Computed values

Calculations on UB12 (Fm-3m) with r²SCAN yield a volume of the conventional unit cell of 411.8 Å³ and a number of formula units Z of 4.